Computed values

compound  symmetry  case  functional  static ω_min in the superlattice (300 K, SCPH, PBEsol-corrected MLIP) [1/cm]  lowest static phonon frequency among modes that double the unit cell at 300 K from SCPH using a potential corrected to PBEsol [1/cm]  static frequency ω of the lowest-lying q = 0 optical phonon at T = 300 K by SCPH on a PBEsol-corrected potential [1/cm]  static frequency of the lowest zone-centre optic mode, provided it is polar, at 300 K from SCPH using a potential corrected to PBEsol [1/cm]  anharmonicity measure σ at 300 K (SCPH, PBEsol-corrected potential)  volume per atom at 300 K (SCPH, PBEsol-corrected ML potential) [Å³ per atom]
Zr2O2SeS  P4mm  temperature: 300  self-consistent phonons (a learned potential corrected by PBEsol, on DFT's structure as the potential relaxed it when warm)  80  80  144  144  0.18  14.17